Calculated properties

formula	theory	normal interface stiffness (K$_{nn}$) [GPa/nm]	shear stiffness K$_{s}$ [GPa/nm]	vertical gap between the layers' outermost atomic centres [Å]
Pb$_{2}$Bi$_{2}$Se$_{5}$ (2L)	r2SCAN+rVV10	32.0	17.2	2.75